Calculated properties

Formula	Symmetry	Method	Result
AlNiPt2	Cmmm	r²SCAN	site-projected magnetic moment of Pt 0.11 Bohr magnetons; site-projected magnetic moment of Ni 0.72 Bohr magnetons
ZrTi2TaN4	P2/m	PBEsol+DMFT	maximum PM-phase persistent d-shell moment 0.122 Bohr magnetons; instantaneous d-shell moment (maximum over sites) 1.445 Bohr magnetons; quasiparticle mass enhancement 1.118